First-principles data

| crystal | space group | case | theory | G0W0 electron effective mass along the lightest direction [mₑ] | G0W0 electron effective mass along the heaviest direction [mₑ] | assured DOS mass md* for electrons from G₀W₀ [mₑ] | electron complexity factor (G0W0) | assured G₀W₀ conduction-band complexity factor | G₀W₀ quasiparticle hole mass in the direction of smallest mass [mₑ] |
|---|---|---|---|---|---|---|---|---|---|
| YTa3O6 | P-62m, #189 | start: r²SCAN, carriers: both | G₀W₀@r2SCAN | 0.86 | 1.87 | 2.77 | 3 | 3 | 0.66 |